Calculated properties

| Formula | Symmetry | System | Functional | Remark | Result |
|---|---|---|---|---|---|
| Ag9GaAl2 | P4/mmm, tetragonal | - | r2SCAN | - | electrons per atom (filled shells, Ag 4d) 9.8; band centre from the Fermi level (filled shells, Ag 4d) -5.25 eV; electrons per atom (filled shells, Ga 4s) 1.5; band centre from the Fermi level (filled shells, Ga 4s) -6.44 eV; electrons per atom (filled shells, Ga 4p) 2.6; band centre from the Fermi level (filled shells, Ga 4p) -3.34 eV |
| Be3Sn2P4Se | I-4m2, tetragonal | - | r2SCAN | - | density 3.98 g/cm³; energy above competing phases 23 meV/atom; cohesive energy 3.80 eV/atom |
| K2B2S7 | C2/c | holes | HSE06+SOC | - | Seebeck coefficient at 600 K (doping 1e+18 per cm³) 721 μV/K; Seebeck coefficient at 600 K (doping 1e+19 per cm³) 523 μV/K; Seebeck coefficient at 600 K (doping 1e+20 per cm³) 326 μV/K; Seebeck coefficient at 600 K (doping 1e+21 per cm³) 145 μV/K |
| BeCoRhO4 | Pnma, orthorhombic | - | HSE06 | - | calculated least direct gap 3.00 eV; density 6.35 g/cm³; energy above competing phases -17 meV/atom |
| Fe3Ni4Zn | P4/mmm, tetragonal | - | r2SCAN | - | energy of formation -0.11 eV/atom |
| Ni5Rh2Ir | I4/mmm | - | r2SCAN | - | bulk modulus 231 GPa |
| ordered AlP0.5As0.5(11-20) surface | R-3m, rhombohedral | 5.4 Å thick film | r²SCAN+D4 | - | calculated band gap 0.00 eV |
| Sr2LaTaO6 | R-3, rhombohedral | - | r2SCAN | - | mean electron mass 0.72 m_e |
| SrLa2TiO6 | R-3, rhombohedral | in the SrLa2SnO6 lattice | LAK | - | calculated band gap 3.54 eV |
| Ni5Pt6 | P2/m, monoclinic | - | r2SCAN | - | volume 14.0 Å³/atom |
| Zn2CoF6 | C2/c, monoclinic | - | r²SCAN+U shifted to the HSE06 gap | - | refractive index at long wavelengths 1.54; electronic permittivity 2.38; refractive index at 589 nm 1.55; birefringence at long wavelengths 0.003; birefringence at 589 nm 0.003; Abbe number 66 |
| W2Si3C5 | Imm2, orthorhombic | uniaxially strained by +3% along [010] | r2SCAN | doubtful: the cells may differ in a second way, such as a distortion that only some of them made, so their differences needn't come from the stated change | mean transverse strain -1.998 % |
| Zr2Co2Ir2ZnAl | P-4m2, tetragonal | - | r2SCAN | - | plasma frequency 3.76 eV; rms Fermi velocity 5.27 ×10⁵ m/s; resistivity times mean free path 19.3 ×10⁻¹⁶ Ω m²; lowest plasma frequency 3.73 eV; highest plasma frequency 3.82 eV; resistivity times mean free path along best axis 19.2 ×10⁻¹⁶ Ω m² |
| PbSi7C8 | R3m, rhombohedral | - | r2SCAN | - | energy of formation -0.01 eV/atom |
| Ag3Cu2 | P4mm, tetragonal | copper-site platinum (Pt_Cu) (site 4 of 4), 1 of 16 replaced | LDA | doubtful: it includes the strain energy of another functional's geometry | substitution energy -0.55 eV |
| BaVF6 | R-3m | - | HISS | doubtful | mean electron mass 7.74 m_e |
| WAg | Pm-3m, cubic | pressurized to 12 GPa | r2SCAN | - | volume 15.6 Å³/atom |
| Ca2MnInO5 | P2_1, monoclinic | - | r²SCAN+U | - | mean Bader charge (Ca) 1.58 e; mean Bader charge (Mn) 1.73 e; mean Bader charge (In) 1.89 e; mean Bader charge (O) -1.36 e |
| Ag4Zn3Ga4 | Pmmm, orthorhombic | - | r2SCAN | - | width of hyperbolic range 0.00 eV; mean interband ε2 from 800 to 2500 nm 68 |
| Cs2N2Te | R-3m, rhombohedral | - | HSE06 | - | calculated least direct gap 2.47 eV; calculated band gap with spin-orbit coupling 2.10 eV; calculated least direct gap with spin-orbit coupling 2.30 eV |
| La8RuRh5 | I-4, tetragonal | - | r2SCAN | - | bulk modulus 61 GPa |
| HfZrBiP | P-3m1, trigonal | - | r2SCAN | - | interband ε2 (0.5 eV) 54; interband ε2 (0.75 eV) 44; interband ε2 (1 eV) 34; interband ε2 (1.25 eV) 28; interband ε2 (1.5 eV) 22; interband ε2 (2 eV) 17 |
| C11H11IN2O2 | P-1, triclinic | - | r²SCAN+rVV10 | - | electrons per atom (filled shells, N 2p) 3.1; band centre from the valence band top (filled shells, N 2p) -5.52 eV; electrons per atom (filled shells, I 5p) 4.9; band centre from the valence band top (filled shells, I 5p) -1.85 eV |
| ReSbOF10 | Cmmm | - | r²SCAN+rVV10 shifted to the HSE06 gap | - | refractive index at long wavelengths 1.58; electronic permittivity 2.51; refractive index at 589 nm 1.61; birefringence at long wavelengths 0.056; birefringence at 589 nm 0.059; Abbe number 37 |
| ordered Zr0.5Ti0.5Ge | Pmma, orthorhombic | - | PBEsol | - | calculated band gap 0.00 eV |
| Cs3(HSeO4)(SeO4) | P2_1/m, monoclinic | (001) face, outermost layer O, subsurface Cs | r2SCAN | - | filled surface states above valence top 0.13 eV; tensile surface stress averaged over directions 0.3 N/m |
| La2CuSnSe5 | Cmc2_1, orthorhombic | - | r²SCAN+rVV10 | - | field gradient Vzz (Cu) 5.12 ×10²¹ V/m²; field gradient's asymmetry (Cu) 0.45; quadrupole coupling size (Cu) 27.3 MHz; highest NQR line (Cu) 14.1 MHz; field gradient Vzz (Sn) -1.81 ×10²¹ V/m²; field gradient's asymmetry (Sn) 0.46 |
| ordered Cd0.2Hg0.2Zn0.6Se | Imm2, orthorhombic | - | PET-OMAD-S (machine-learned potential) | - | volume 24.7 Å³/atom |
| FeCo7 | P-6m2, hexagonal | - | r2SCAN | - | energy of formation 0.02 eV/atom |
| Ni2IrPt | P4/mmm, tetragonal | - | r2SCAN | - | shear modulus 115 GPa; Young's modulus 301 GPa; Poisson ratio 0.30; density 16.4 g/cm³; hydrostatic bulk modulus 254 GPa; universal anisotropy index 0.47 |
| CH6BeCl3P | Pc | - | r²SCAN+SOC | - | valence spin splitting 1 meV; conduction spin splitting 0.00 meV |
| Sr2Cu(AsO4)2 | C2/m, monoclinic | - | r²SCAN+U | - | electrons per atom (filled shells, O 2p) 5.1; band centre from the valence band top (filled shells, O 2p) -2.27 eV |